DFT results

crystal & space group & theory & result \\
\hline
orthorhombic ZrAgGa & Amm2, No. 38 & r2SCAN+SOC & unit-cell volume 109.5 Å³; number of formula units Z 2 \\
triclinic AgZnPS$_{3}$O & P1, No. 1 & SevenNet-l3i5 (machine-learned potential) & unit-cell volume (7 atoms) 150.6 Å³; volume per atom 21.52 Å³ \\
spinel cadmium selenochromite & Fd$\bar{3}$m, No. 227 & PBE & unit-cell volume 1280 Å³; number of formula units Z 8; volume per atom 22.86 Å³ \\
Li2SrS2 & P-3m1 & WC & unit-cell volume 101.2 Å³; number of atoms in the cell 5; volume per atom 20.23 Å³ \\
trigonal InBNAs & P3m1, No. 156 & rev-vdW-DF2 & unit-cell volume (Z = 2) 119.2 Å³ \\
C6H14Fe2N4O4S2 & P-1 & rVV10 & unit-cell volume 341.4 Å³; number of formula units Z 1 \\
monoclinic TiWAlSn$_{3}$ & Cc, No. 9 & PET-OMAD-S (machine-learned potential) & unit-cell volume (Z = 4) 481.4 Å³; volume per atom 20.06 Å³ \\
monoclinic BaHBrCl & Pm, No. 6 & r2SCAN+SOC & unit-cell volume 217.5 Å³; number of formula units Z 2 \\
monoclinic CaGdAgS$_{3}$ & C2/m, No. 12 & r²SCAN & unit-cell volume (Z = 4) 537.6 Å³ \\
TiNi3Zn2 & P4/mmm & PBEsol & unit-cell volume 71.82 Å³; number of formula units Z 1; volume per atom 11.97 Å³ \\
tetragonal GaIn$_{2}$NAs$_{2}$ & I$\bar{4}$m2, No. 119 & SevenNet-l3i5 (machine-learned potential) & unit-cell volume (12 atoms) 266.9 Å³ \\
tetragonal Ta$_{3}$Pt$_{4}$ & I4/mmm, No. 139 & PBEsol & unit-cell volume 227.1 Å³; number of formula units Z 2 \\
high-temperature clinoenstatite (magnesium metasilicate) & C2/c, No. 15 & PBE & unit-cell volume (Z = 8) 421.2 Å³ \\
inverse spinel dimagnesium titanate & Imma, No. 74 & r²SCAN & unit-cell volume 299.6 Å³; number of formula units Z 4; volume per atom 10.70 Å³ \\
rhombohedral Pd$_{2}$PtH$_{2}$ & R3m, No. 160 & PBEsol & unit-cell volume (hexagonal axes, Z = 3) 150.3 Å³; volume per atom 10.02 Å³ \\
hexagonal Mn$_{3}$Ag$_{3}$SbAs$_{2}$ & P$\bar{6}$2m, No. 189 & r²SCAN & unit-cell volume (9 atoms) 170.0 Å³ \\